First-principles data

r²SCAN gives Ni2CaSiP (space group P4/nmm, tetragonal) an average volume of calcium atoms by Bader partitioning of 11.9 Å3, an average volume of nickel atoms by Bader partitioning of 13.5 Å3, an average volume of silicon atoms by Bader partitioning of 14.6 Å3 and an average volume of phosphorus atoms by Bader partitioning of 18.2 Å3. r²SCAN gives Ga3NiBa (space group I4mm, tetragonal) an average volume of barium atoms by Bader partitioning of 24.7 Å3, an average volume of nickel atoms by Bader partitioning of 17.9 Å3 and an average volume of gallium atoms by Bader partitioning of 20.3 Å3. r²SCAN gives Ag3Pd2Ba3 (space group Cmcm, orthorhombic) an average volume of barium atoms by Bader partitioning of 29.3 Å3, an average volume of palladium atoms by Bader partitioning of 29.8 Å3 and an average volume of silver atoms by Bader partitioning of 30.5 Å3. r²SCAN predicts that Zn2PdTi (space group F-43m, cubic) has an average volume of titanium atoms by Bader partitioning of 10.3 Å3, an average volume of palladium atoms by Bader partitioning of 19.8 Å3 and an average volume of zinc atoms by Bader partitioning of 13.9 Å3.